DFT results

[r2SCAN+rVV10 with HSE06 band edges] PtGe2(010) (Pnnm)/La2O2Se(0001) (P-3m1) stack (remark: this method failed a lab check: a barrier's change between two metals on one substrate): Φ_Bn = 1.31 eV, Φ_Bp = 1.96 eV
[r2SCAN+rVV10 with HSE06 band edges] GeS monolayer supported on Cr(110) (remark: the sheet didn't stay whole; this method failed a lab check: a barrier's change between two contacts, against spectra): Φ_Bn = 1.57 eV, Φ_Bp = 0.828 eV
[r2SCAN with HSE06 band edges] Ni4B3/Ge(100) interface (remark: this method failed its lab check): Φ_Bn = 0.36 eV, Φ_Bp = 0.29 eV
[r2SCAN+rVV10 with HSE06 band edges] ZrTe2(0001) (P-3m1)/BaSe(100) (Fm-3m) stack (remark: this method failed a lab check: a barrier's change between two metals on one substrate): Φ_Bn = 2.23 eV, Φ_Bp = 0.439 eV